Calculated properties

We ran r²SCAN on Nb$_{3}$Sc$_{2}$Si$_{3}$ (Amm2) and found that its Drude plasma frequency is 2.02 eV, its r.m.s. Fermi speed is 2.77 ×10⁵ m/s, its resistivity–mean free path product (ρλ) is 38.0 ×10⁻¹⁶ Ω m², its smallest principal plasma frequency is 1.44 eV, its maximum plasma frequency is 2.67 eV and its best-axis ρλ is 26.2 ×10⁻¹⁶ Ω m².
We ran r²SCAN on GaNiFeV (I$\bar{4}$m2) and found that its Drude plasma frequency is 3.23 eV, its r.m.s. Fermi speed is 2.75 ×10⁵ m/s, its resistivity–mean free path product (ρλ) is 13.4 ×10⁻¹⁶ Ω m², its smallest principal plasma frequency is 3.15 eV, its maximum plasma frequency is 3.40 eV and its best-axis ρλ is 12.0 ×10⁻¹⁶ Ω m².
When Co$_{3}$Ge$_{4}$ (Pnma) is calculated with r²SCAN, the Drude plasma frequency is 2.67 eV, the r.m.s. Fermi speed is 4.59 ×10⁵ m/s, the resistivity–mean free path product (ρλ) is 32.2 ×10⁻¹⁶ Ω m², the smallest principal plasma frequency is 1.44 eV, the maximum plasma frequency is 3.73 eV and the best-axis ρλ is 16.7 ×10⁻¹⁶ Ω m².
We ran r²SCAN on Ir$_{3}$Rh$_{3}$Mo$_{2}$ (Pm) and found that its Drude plasma frequency is 4.98 eV, its r.m.s. Fermi speed is 4.48 ×10⁵ m/s, its resistivity–mean free path product (ρλ) is 9.61 ×10⁻¹⁶ Ω m², its smallest principal plasma frequency is 4.78 eV, its maximum plasma frequency is 5.30 eV and its best-axis ρλ is 8.89 ×10⁻¹⁶ Ω m².